DFT results

Task: estimate the r²SCAN+rVV10 with HSE06 band edges result for a triclinic HfZrO4 (110) [baddeleyite (110)]/trigonal Te (10-10) stack.
Answer: valence band offset (HfZrO4 relative to Te) -2.38 eV and conduction band offset (HfZrO4 relative to Te) 2.58 eV

Task: estimate the r²SCAN+rVV10 with dielectric-dependent hybrid r²SCAN band edges result for a cubic CdSe (100)/tetragonal CdZnTe2 (001) [zincblende (100)] stack, coincidence cell 4 (remark: not checked against measurements).
Answer: valence band offset (CdSe relative to CdZnTe2) -0.82 eV and conduction band offset (CdSe relative to CdZnTe2) -0.87 eV

Task: estimate the r²SCAN+rVV10 with HSE06 band edges result for F-43m BeSe(110) on Fm-3m K2Se(111).
Answer: valence band offset (BeSe relative to K2Se) -2.32 eV and conduction band offset (BeSe relative to K2Se) -1.94 eV

Q: What does r²SCAN+rVV10 with HSE06 band edges give for a cubic NaBr (100)/rhombohedral LiRhO2 (10-14) stack?
A: The valence band offset (NaBr relative to LiRhO2) is -1.79 eV and the conduction band offset (NaBr relative to LiRhO2) is 0.170 eV.

Task: estimate the r²SCAN+rVV10 with HSE06 band edges result for a rhombohedral Ba3Nb2O8 (0001)/tetragonal AgAlSe2 (103) stack.
Answer: valence band offset (Ba3Nb2O8 relative to AgAlSe2) -1.04 eV and conduction band offset (Ba3Nb2O8 relative to AgAlSe2) 2.84 eV

Task: estimate the r²SCAN+rVV10 with HSE06 band edges result for a trigonal Ge2As2Te5 (0001)/hexagonal WS2 (0001) stack.
Answer: valence band offset (Ge2As2Te5 relative to WS2) 0.482 eV and conduction band offset (Ge2As2Te5 relative to WS2) -0.570 eV

Task: estimate the r²SCAN+rVV10 with HSE06 band edges result for an orthorhombic NdScO3 (101)/orthorhombic CsPbBr3 (010) stack (remark: 4f levels left out).
Answer: valence band offset (NdScO3 relative to CsPbBr3) -2.44 eV and conduction band offset (NdScO3 relative to CsPbBr3) 2.02 eV

Q: What does r²SCAN+rVV10 with HSE06 band edges give for Pnma LaLuO3(100) on P-4m2 AlInAs2(112) [zincblende (110)]?
A: The valence band offset (LaLuO3 relative to AlInAs2) is -2.66 eV and the conduction band offset (LaLuO3 relative to AlInAs2) is 2.50 eV.